Simulation summary

## Co8Ni3 in C2/m
r2SCAN results
log moment slope with log volume: 0.48
hydrostatic bulk modulus: 219 GPa